Computed values

Calculations on Zn2CdAl3Bi3Te3 in No. 8 with AM05 (remark: doubtful: it includes the strain energy of another functional's geometry) yield a mixing energy relative to CdAlBiTe and ZnAlBiTe in the R3m structure of -0.952 meV atom⁻¹.